Calculated properties

Task: estimate the DFT (r2SCAN) result for V3Ni4Pt [I4/mmm].
Answer: V 3d electron count per atom (filled states) 4.0, mean energy of the filled vanadium 3d states measured from the Fermi level -2.14 eV, Ni 3d electron count per atom (filled states) 8.8, mean energy of the filled nickel 3d states measured from the Fermi level -2.27 eV, Pt 5d electron count per atom (filled states) 8.9 and mean energy of the filled platinum 5d states measured from the Fermi level -4.63 eV

Q: What does r2SCAN+U give for Sr2NiUO6 [P21/c]?
A: The O 2p electron count per atom (filled states) is 4.9 and the occupied O 2p band centre relative to the VBM is -2.52 eV.

Task: estimate the DFT (r2SCAN) result for LaYAu [P4/nmm].
Answer: Au 5d electron count per atom (filled states) 9.5 and mean energy of the filled gold 5d states measured from the Fermi level -5.02 eV

Task: estimate the DFT (r2SCAN) result for SrEu2Ti2O7 [I4/mmm].
Answer: Eu 5d electron count per atom (filled states) 0.9, occupied Eu 5d band centre relative to the VBM -5.02 eV, Eu 4f electron count per atom (filled states) 6.8, occupied Eu 4f band centre relative to the VBM -0.17 eV, Ti 3d electron count per atom (filled states) 2.0 and occupied Ti 3d band centre relative to the VBM -5.82 eV

Task: estimate the r2SCAN+rVV10 result for Cr2ZrTe4 [C2/m].
Answer: Cr 3d electron count per atom (filled states) 4.9, mean energy of the filled chromium 3d states measured from the Fermi level -2.37 eV, Zr 4d electron count per atom (filled states) 3.1, mean energy of the filled zirconium 4d states measured from the Fermi level -2.80 eV, Te 5s electron count per atom (filled states) 1.8 and mean energy of the filled tellurium 5s states measured from the Fermi level -11.79 eV

Q: What does DFT (r2SCAN) give for La2Ni2Ge [C2/c]?
A: The La 5d electron count per atom (filled states) is 2.3, the mean energy of the filled lanthanum 5d states measured from the Fermi level is -2.45 eV, the La 4f electron count per atom (filled states) is 0.2, the mean energy of the filled lanthanum 4f states measured from the Fermi level is -1.70 eV, the Ni 3d electron count per atom (filled states) is 8.9 and the mean energy of the filled nickel 3d states measured from the Fermi level is -1.96 eV.

Q: What does r2SCAN+rVV10 give for Ba2OI2 [Ibam]?
A: The Ba 5p electron count per atom (filled states) is 6.0, the occupied Ba 5p band centre relative to the VBM is -11.16 eV, the O 2p electron count per atom (filled states) is 5.4, the occupied O 2p band centre relative to the VBM is -0.54 eV, the I 5p electron count per atom (filled states) is 5.7 and the occupied I 5p band centre relative to the VBM is -1.58 eV.

Task: estimate the r2SCAN+rVV10 result for Cs5NpSe6 [C2/m].
Answer: Cs 5p electron count per atom (filled states) 6.0, mean energy of the filled cesium 5p states measured from the Fermi level -8.18 eV, Np 6d electron count per atom (filled states) 2.7, Np 5f electron count per atom (filled states) 3.9, mean energy of the filled neptunium 5f states measured from the Fermi level -1.00 eV and Se 4p electron count per atom (filled states) 4.7

Q: What does DFT (r2SCAN) give for ZnSnAsP [I212121]?
A: The Zn 3d electron count per atom (filled states) is 10, the occupied Zn 3d band centre relative to the VBM is -6.96 eV, the Sn 5s electron count per atom (filled states) is 1.3, the occupied Sn 5s band centre relative to the VBM is -8.25 eV, the Sn 5p electron count per atom (filled states) is 2.2 and the As 4s electron count per atom (filled states) is 1.7.

Q: What does DFT (r2SCAN) give for Y4CuGa3 [P4/mmm]?
A: The Y 4d electron count per atom (filled states) is 2.1, the mean energy of the filled yttrium 4d states measured from the Fermi level is -2.11 eV, the Cu 3d electron count per atom (filled states) is 9.7, the mean energy of the filled copper 3d states measured from the Fermi level is -2.95 eV, the Ga 4s electron count per atom (filled states) is 1.2 and the mean energy of the filled gallium 4s states measured from the Fermi level is -6.41 eV.

Q: What does DFT (r2SCAN) give for CsBiCr2O8 [C2/m]?
A: The Cr 3d electron count per atom (filled states) is 3.9, the occupied Cr 3d band centre relative to the VBM is -4.07 eV, the O 2p electron count per atom (filled states) is 4.7 and the occupied O 2p band centre relative to the VBM is -2.59 eV.

Task: estimate the DFT (r2SCAN) result for Ca4PtCu [C2/c].
Answer: Pt 5d electron count per atom (filled states) 9.5, mean energy of the filled platinum 5d states measured from the Fermi level -3.21 eV, Cu 3d electron count per atom (filled states) 9.9 and mean energy of the filled copper 3d states measured from the Fermi level -2.85 eV

Task: estimate the DFT (r2SCAN) result for LaIr2B2N [I4/mmm].
Answer: La 5d electron count per atom (filled states) 1.7, mean energy of the filled lanthanum 5d states measured from the Fermi level -3.59 eV, La 4f electron count per atom (filled states) 0.2, mean energy of the filled lanthanum 4f states measured from the Fermi level -2.59 eV, Ir 5d electron count per atom (filled states) 7.9 and mean energy of the filled iridium 5d states measured from the Fermi level -3.26 eV

Q: What does DFT (r2SCAN) give for LaAg6Sn6 [Immm]?
A: The Sn 5s electron count per atom (filled states) is 1.6, the mean energy of the filled tin 5s states measured from the Fermi level is -7.33 eV, the Sn 5p electron count per atom (filled states) is 2.8 and the mean energy of the filled tin 5p states measured from the Fermi level is -3.19 eV.

Q: What does r2SCAN+rVV10 give for C18H10F6 [P-1]?
A: The C 2p electron count per atom (filled states) is 2.5, the occupied C 2p band centre relative to the VBM is -5.89 eV, the H 1s electron count per atom (filled states) is 0.7, the occupied H 1s band centre relative to the VBM is -6.79 eV, the F 2p electron count per atom (filled states) is 5.0 and the occupied F 2p band centre relative to the VBM is -7.06 eV.

Q: What does r2SCAN+rVV10 give for Ga2GeSe6 [C2/c]?
A: The Ga 4s electron count per atom (filled states) is 1.1, the occupied Ga 4s band centre relative to the VBM is -6.93 eV, the Ga 4p electron count per atom (filled states) is 1.7, the Ge 4s electron count per atom (filled states) is 1.3, the occupied Ge 4s band centre relative to the VBM is -9.25 eV and the Ge 4p electron count per atom (filled states) is 2.2.

Q: What does DFT (r2SCAN) give for CsLi3Cl4 [Cmcm]?
A: The Cs 5p electron count per atom (filled states) is 6.0, the occupied Cs 5p band centre relative to the VBM is -6.02 eV, the Cl 3p electron count per atom (filled states) is 5.8 and the occupied Cl 3p band centre relative to the VBM is -1.17 eV.

Q: What does DFT (r2SCAN) give for Cu3(PO4)2 [P-1]?
A: The Cu 3d electron count per atom (filled states) is 9.2, the occupied Cu 3d band centre relative to the VBM is -2.13 eV, the P 3p electron count per atom (filled states) is 1.1, the occupied P 3p band centre relative to the VBM is -6.14 eV, the O 2p electron count per atom (filled states) is 5.1 and the occupied O 2p band centre relative to the VBM is -4.02 eV.

Task: estimate the DFT (r2SCAN) result for Ca2RhSnO6 [P21/c].
Answer: Rh 4d electron count per atom (filled states) 7.0, occupied Rh 4d band centre relative to the VBM -3.17 eV, Sn 5s electron count per atom (filled states) 0.6, occupied Sn 5s band centre relative to the VBM -7.49 eV, Sn 5p electron count per atom (filled states) 0.9 and occupied Sn 5p band centre relative to the VBM -4.93 eV

Task: estimate the r2SCAN+rVV10 result for CmI3 [R-3].
Answer: Cm 6d orbital occupancy per atom 1.9, Cm 5f orbital occupancy per atom 7.2, center of gravity of occupied Cm 5f states relative to the valence band edge Ev -2.55 eV, I 5p electron count per atom (filled states) 5.2 and occupied I 5p band centre relative to the VBM -1.35 eV

Task: estimate the DFT (r2SCAN) result for Sr2ZnGa3Ge4 [P-4m2].
Answer: Zn 3d electron count per atom (filled states) 10, mean energy of the filled zinc 3d states measured from the Fermi level -7.76 eV, Ga 4s electron count per atom (filled states) 1.2, mean energy of the filled gallium 4s states measured from the Fermi level -6.99 eV, Ga 4p electron count per atom (filled states) 2.2 and mean energy of the filled gallium 4p states measured from the Fermi level -4.43 eV

Q: What does DFT (r2SCAN) give for V2MnIr [F-43m]?
A: The V 3d electron count per atom (filled states) is 3.9, the mean energy of the filled vanadium 3d states measured from the Fermi level is -2.08 eV, the Mn 3d electron count per atom (filled states) is 5.6, the mean energy of the filled manganese 3d states measured from the Fermi level is -2.86 eV, the Ir 5d electron count per atom (filled states) is 8.0 and the mean energy of the filled iridium 5d states measured from the Fermi level is -3.76 eV.

Task: estimate the r2SCAN+U+rVV10 result for Rb2KVCl6 [C2/m].
Answer: Cl 3p electron count per atom (filled states) 5.6 and occupied Cl 3p band centre relative to the VBM -2.12 eV

Task: estimate the DFT (r2SCAN) result for LaYSc [P3m1].
Answer: La 5d electron count per atom (filled states) 2.6, mean energy of the filled lanthanum 5d states measured from the Fermi level -1.05 eV, La 4f electron count per atom (filled states) 0.1, mean energy of the filled lanthanum 4f states measured from the Fermi level -0.56 eV, Y 4d electron count per atom (filled states) 2.1 and mean energy of the filled yttrium 4d states measured from the Fermi level -0.86 eV

Task: estimate the r2SCAN+rVV10 result for C28H16Cu2FeN12 [P-1].
Answer: N 2p electron count per atom (filled states) 3.5, occupied N 2p band centre relative to the VBM -5.09 eV, H 1s electron count per atom (filled states) 0.6 and occupied H 1s band centre relative to the VBM -7.20 eV

Task: estimate the DFT (r2SCAN) result for DyNiGa2 [Cmcm].
Answer: Dy 5d electron count per atom (filled states) 2.2, mean energy of the filled dysprosium 5d states measured from the Fermi level -2.52 eV, Ni 3d electron count per atom (filled states) 8.8, mean energy of the filled nickel 3d states measured from the Fermi level -1.99 eV, Ga 4s electron count per atom (filled states) 1.1 and mean energy of the filled gallium 4s states measured from the Fermi level -6.65 eV

Q: What does r2SCAN+rVV10 give for C14H10BrNS [P-1]?
A: The C 2p electron count per atom (filled states) is 2.8, the occupied C 2p band centre relative to the VBM is -4.59 eV, the H 1s electron count per atom (filled states) is 0.7, the occupied H 1s band centre relative to the VBM is -5.49 eV, the N 2p electron count per atom (filled states) is 3.6 and the occupied N 2p band centre relative to the VBM is -3.48 eV.

Task: estimate the r2SCAN+rVV10 result for ZnBeTe2 [Pmn21].
Answer: Zn 3d electron count per atom (filled states) 10, occupied Zn 3d band centre relative to the VBM -7.12 eV, Te 5s electron count per atom (filled states) 1.6, occupied Te 5s band centre relative to the VBM -11.43 eV, Te 5p electron count per atom (filled states) 4.6 and occupied Te 5p band centre relative to the VBM -2.84 eV

Q: What does DFT (r2SCAN) give for La2GaAl2Si [P-6m2]?
A: The La 5d electron count per atom (filled states) is 2.2, the mean energy of the filled lanthanum 5d states measured from the Fermi level is -1.70 eV, the La 4f electron count per atom (filled states) is 0.1, the mean energy of the filled lanthanum 4f states measured from the Fermi level is -1.56 eV, the Ga 4s electron count per atom (filled states) is 1.0 and the mean energy of the filled gallium 4s states measured from the Fermi level is -6.70 eV.

Q: What does r2SCAN+rVV10 give for C27H27NO4 [P1]?
A: The C 2p electron count per atom (filled states) is 2.8, the occupied C 2p band centre relative to the VBM is -4.43 eV, the H 1s electron count per atom (filled states) is 0.7, the occupied H 1s band centre relative to the VBM is -5.27 eV, the O 2p electron count per atom (filled states) is 4.6 and the occupied O 2p band centre relative to the VBM is -3.68 eV.

Q: What does DFT (r2SCAN) give for MnRh3In2 [Cmmm]?
A: The Mn 3d electron count per atom (filled states) is 5.4, the mean energy of the filled manganese 3d states measured from the Fermi level is -2.78 eV, the Rh 4d electron count per atom (filled states) is 8.5, the mean energy of the filled rhodium 4d states measured from the Fermi level is -2.36 eV, the In 5s electron count per atom (filled states) is 1.0 and the mean energy of the filled indium 5s states measured from the Fermi level is -6.72 eV.

Q: What does r2SCAN+U give for CoGa2TeO8 [Cmmm]?
A: The Te 5s electron count per atom (filled states) is 0.7, the occupied Te 5s band centre relative to the VBM is -10.18 eV, the Te 5p electron count per atom (filled states) is 1.2, the occupied Te 5p band centre relative to the VBM is -6.10 eV, the O 2p electron count per atom (filled states) is 4.9 and the occupied O 2p band centre relative to the VBM is -3.07 eV.